| compound | symmetry | theory | result | measured |
|---|---|---|---|---|
| SrPbLa8Si6O26 | P3 | HSE | calculated smallest valence-to-conduction band separation at the same k-point 6.18 eV; calculated SOC-corrected band gap 5.40 eV | - |
| monoclinic lead dioxide (PbO₂) | P2₁/m | HSE | calculated smallest valence-to-conduction band separation at the same k-point 2.36 eV; calculated SOC-corrected band gap 2.34 eV | PbO2 (β, P42/mnm): optical gap = 1.7 eV |
| rhombohedral LiSc₂TaO₆ | R3 | HSE | calculated smallest valence-to-conduction band separation at the same k-point 6.02 eV; calculated SOC-corrected band gap 5.87 eV; calculated direct band gap with SOC 5.95 eV | - |
| rhombohedral BiMgO₃ | R3̄ | HSE | calculated smallest valence-to-conduction band separation at the same k-point 2.15 eV; calculated SOC-corrected band gap 1.73 eV; calculated direct band gap with SOC 2.09 eV | - |
| In2Se3 | Cm | HSE | calculated smallest valence-to-conduction band separation at the same k-point 1.41 eV; calculated SOC-corrected band gap 0.99 eV | In2Se3 (phase not stated): smallest direct gap = 1.42 eV (direct), band gap = 1.3 eV |
| monoclinic AgCoTeO₆ | Cc | HSE | calculated smallest valence-to-conduction band separation at the same k-point 1.74 eV; calculated SOC-corrected band gap 1.66 eV | - |
| Na2Hg(CO3)2 | R-3 | r²SCAN | calculated smallest valence-to-conduction band separation at the same k-point 2.89 eV; calculated SOC-corrected band gap 2.17 eV | - |
| AgAl2OCl5 | Pbca | HSE | calculated smallest valence-to-conduction band separation at the same k-point 4.98 eV; calculated SOC-corrected band gap 4.95 eV | - |